First-principles data

ScPtZnAl [F4̄3m, #216]
functional: r2SCAN
interband contribution to ε_2 at 3 eV: 11
interband contribution to ε_2 at 5 eV: 11